{"compound": "hexagonal Ni2SbBr", "space_group": "P-6m2", "method": "PBE", "cell volume [Å³]": 73.47, "number of atoms in the cell": 4, "volume per atom [Å³]": 18.37}
{"compound": "monoclinic PtMgSc3P5", "space_group": "P2_1/m", "method": "r²SCAN+rVV10", "volume of the unit cell [Å³]": 360.8, "number of formula units Z": 2, "volume per atom [Å³]": 18.04}
{"compound": "orthorhombic AgTi", "space_group": "Pmma", "method": "r2SCAN", "cell volume V (4 atoms) [Å³]": 68.57}
{"compound": "SnSi7", "space_group": "P3m1", "method": "PET-MAD-S 1.6 (machine-learned potential)", "volume of the conventional unit cell [Å³]": 174.5, "number of formula units Z": 1}
{"compound": "orthorhombic MnPaH5", "space_group": "Immm", "method": "r2SCAN", "volume of the conventional unit cell [Å³]": 107.7, "number of formula units Z": 2}
{"compound": "LuTi2S4I", "space_group": "P4/mmm", "method": "PBEsol", "cell volume [Å³]": 194.0, "number of formula units Z": 1}
{"compound": "monoclinic MgAgKS2", "space_group": "P2/c", "method": "PBEsol", "conventional cell volume (Z = 2) [Å³]": 245.7}
{"compound": "cubic InPdLi2", "space_group": "F-43m", "method": "PBE", "volume of the conventional unit cell [Å³]": 262.6, "number of formula units Z": 4}
{"compound": "Cu3In2RhO6", "space_group": "C2/m", "method": "PBEsol", "cell volume (Z = 2) [Å³]": 311.0}
{"compound": "CdZnSSe", "space_group": "P3m1", "method": "PBEsol", "volume of the unit cell [Å³]": 93.71, "number of atoms in the cell": 4}
{"compound": "monoclinic Al2Ga3InMg4Li2Te10", "space_group": "P2", "method": "r²SCAN+rVV10", "conventional cell volume [Å³]": 1367, "number of atoms in the cell": 44}
{"compound": "HfTaN2", "space_group": "P-6m2", "method": "PBEsol", "unit cell volume (Z = 1) [Å³]": 43.40, "volume per atom [Å³]": 10.85}
{"compound": "CdIn2SnN4", "space_group": "I-42m", "method": "LDA", "unit cell volume [Å³]": 239.5, "number of formula units Z": 2}
{"compound": "trigonal Sn2GeSSe5", "space_group": "P3m1", "method": "rVV10", "cell volume V (9 atoms) [Å³]": 226.8}
{"compound": "orthorhombic InBa2", "space_group": "Pnma", "method": "PET-OMat-S (machine-learned potential)", "volume of the conventional unit cell (12 atoms) [Å³]": 541.9}
{"compound": "cubic CuPd2Ga", "space_group": "Fm-3m", "method": "HSE06", "conventional cell volume [Å³]": 221.6, "number of formula units Z": 4}
{"compound": "rhombohedral Ge7S2Se5", "space_group": "R-3m", "method": "MACE-MPA-0 (machine-learned potential)", "volume of the unit cell (hexagonal axes) [Å³]": 922.8, "number of atoms in the cell": 42}
{"compound": "tetragonal Cu2MgSiSe4", "space_group": "I-42m", "method": "PBEsol", "unit-cell volume [Å³]": 345.9, "number of formula units Z": 2, "volume per atom [Å³]": 21.62}
{"compound": "tetragonal Al5NP4", "space_group": "I-4", "method": "r2SCAN", "unit cell volume [Å³]": 358.9, "number of atoms in the cell": 20, "volume per atom [Å³]": 17.95}
{"compound": "triclinic RhAl3O6", "space_group": "P-1", "method": "r²SCAN+rVV10", "unit cell volume [Å³]": 180.2, "number of atoms in the cell": 20, "volume per atom [Å³]": 9.010}
{"compound": "monoclinic Ag7Au3", "space_group": "C2/m", "method": "PBEsol", "conventional cell volume (20 atoms) [Å³]": 334.6}
{"compound": "trigonal AlIn3As2Sb2", "space_group": "P3m1", "method": "PBEsol", "unit cell volume (8 atoms) [Å³]": 239.0}
{"compound": "monoclinic V3Te4", "space_group": "C2/m", "method": "PET-OMat-S (machine-learned potential)", "remark": "doubtful: it relaxed to a cell whose proportions differ from the given one's by over 8%", "volume of the conventional unit cell (Z = 2) [Å³]": 337.3}
{"compound": "BaAl2ZrO6", "space_group": "P4/mmm", "method": "PBEsol", "volume of the unit cell [Å³]": 103.9, "number of formula units Z": 1}